Calculated properties

When Ru₄AlGe₃ (P4/mmm, No. 123) is calculated with DFT (r2SCAN), the energy of formation is -0.4 eV/atom.
When Y13Co2 (C2/m) is calculated with DFT (r2SCAN), the energy of formation is 0.0 eV/atom.
When SbTeSe (C2/m, No. 12) is calculated with r²SCAN+rVV10, the energy of formation is -0.2 eV/atom.
When W₄Cr (R3̄m, No. 166) is calculated with RPA@r²SCAN, the energy of formation is 0.0 eV/atom.